First-principles data

Pd<sub>14</sub>ZnBi (P4/mmm); r2SCAN; zz component of the Zn electric-field-gradient tensor in its principal axis system: -1.01 ×10²¹ V/m²; EFG asymmetry parameter η at the Zn site: 0.00; magnitude of the Zn quadrupole coupling constant: 2.99 MHz; highest Zn NQR frequency: 0.897 MHz; zz component of the Bi electric-field-gradient tensor in its principal axis system: -6.60 ×10²¹ V/m²; EFG asymmetry parameter η at the Bi site: 0.00
Mg<sub>5</sub>Pd<sub>2</sub>Sn<sub>2</sub> (Cmce); r2SCAN; zz component of the Pd electric-field-gradient tensor in its principal axis system: 5.45 ×10²¹ V/m²; EFG asymmetry parameter η at the Pd site: 0.20; magnitude of the Pd quadrupole coupling constant: 87.0 MHz; highest Pd NQR frequency: 25.9 MHz; zz component of the Sn electric-field-gradient tensor in its principal axis system: -15.1 ×10²¹ V/m²; EFG asymmetry parameter η at the Sn site: 0.31
CrMoS4 (P-6m2); r²SCAN+rVV10; zz component of the Cr electric-field-gradient tensor in its principal axis system: -5.18 ×10²¹ V/m²; EFG asymmetry parameter η at the Cr site: 0.75; magnitude of the Cr quadrupole coupling constant: 18.8 MHz; highest Cr NQR frequency: 10.2 MHz; zz component of the Mo electric-field-gradient tensor in its principal axis system: -7.46 ×10²¹ V/m²; EFG asymmetry parameter η at the Mo site: 0.04
ordered Sr<sub>0.5</sub>Ca<sub>0.5</sub>Au<sub>2</sub>In (R-3m); r2SCAN; zz component of the Sr electric-field-gradient tensor in its principal axis system: -2.20 ×10²¹ V/m²; EFG asymmetry parameter η at the Sr site: 0.00; magnitude of the Sr quadrupole coupling constant: 16.2 MHz; highest Sr NQR frequency: 2.70 MHz; zz component of the Ca electric-field-gradient tensor in its principal axis system: -0.76 ×10²¹ V/m²; EFG asymmetry parameter η at the Ca site: 0.00